First-principles data

## orthorhombic niobium(IV) carbide [#71]
HISS results
cell volume V (Z = 2): 43.75 Å³
volume per atom: 10.94 Å³

## LiIn4F5 [I4/m]
r2SCAN results
unit-cell volume: 333.8 Å³
number of formula units Z: 2
volume per atom: 16.69 Å³

## hexagonal gallium(III) nitride [#185]
r2SCAN results
cell volume: 561.6 Å³
number of formula units Z: 18

## orthorhombic GdZnSi3 [#65]
r²SCAN+rVV10 results
unit cell volume: 364.4 Å³
number of atoms in the cell: 20

## hexagonal SrCa5Se6 [#189]
PBEsol results
unit cell volume: 317.0 Å³
number of atoms in the cell: 12

## orthorhombic titanium monosilicide [#63]
r²SCAN+rVV10+SOC results
unit cell volume: 117.3 Å³
number of atoms in the cell: 8

## tetragonal ScZrTi2Sb2 [#107]
r2SCAN results
unit cell volume (Z = 2): 248.6 Å³

## orthorhombic titanium(III) oxide chloride [#59]
revPBE results
remark: it relaxed far from the starting structure
unit cell volume: 132.7 Å³
number of atoms in the cell: 6

## CaSn2Se3 [C2/m]
PBEsol results
remark: doubtful: it relaxed to a cell whose proportions differ from the given one's by over 8%
volume of the unit cell (12 atoms): 315.2 Å³
volume per atom: 26.27 Å³

## tetragonal Pd5SbTe [#123]
r2SCAN results
unit cell volume (7 atoms): 125.0 Å³
volume per atom: 17.86 Å³

## orthorhombic NbAu5 [#65]
optB88-vdW results
conventional cell volume: 216.6 Å³
number of atoms in the cell: 12
volume per atom: 18.05 Å³

## VNb2TaO8 [Imm2]
MACE-MPA-0 (machine-learned potential) results
remark: not the ground state
volume of the unit cell: 290.8 Å³
number of atoms in the cell: 24

## triclinic MoTcBr7 [#2]
r²SCAN+rVV10 results
conventional cell volume: 485.6 Å³
number of formula units Z: 2

## trigonal WRe2S5Te [#156]
r²SCAN+D3(BJ) results
unit cell volume (Z = 1): 169.4 Å³

## hexagonal La2NiSi3 [#189]
PBEsol results
unit cell volume (18 atoms): 357.8 Å³

## B2 ScIr [Pm-3m]
vdW-DF2 results
unit cell volume (Z = 1): 35.94 Å³

## tetragonal W3Al5 [#123]
revTPSS results
unit-cell volume: 119.8 Å³
number of formula units Z: 1
volume per atom: 14.98 Å³

## CoNiSn8 [C222]
PBEsol results
volume of the unit cell (20 atoms): 435.1 Å³
volume per atom: 21.76 Å³

## orthorhombic Ta3VSn4 [#38]
PBEsol results
unit cell volume: 340.5 Å³
number of atoms in the cell: 16

## orthorhombic Hf2ZrSiO8 [#35]
MACE-MPA-0 (machine-learned potential) results
volume of the conventional unit cell: 278.0 Å³
number of formula units Z: 2

## tetragonal MoPt3Zn2 [#123]
r2SCAN results
volume of the conventional unit cell: 87.07 Å³
number of atoms in the cell: 6

## cubic perovskite YRh3B
r2SCAN results
volume of the unit cell: 72.80 Å³
number of atoms in the cell: 5

## hexagonal ScNbGaC [#187]
r2SCAN results
unit cell volume (8 atoms): 123.5 Å³

## Ti3WSi8 [Amm2]
PBEsol results
unit cell volume: 332.8 Å³
number of atoms in the cell: 24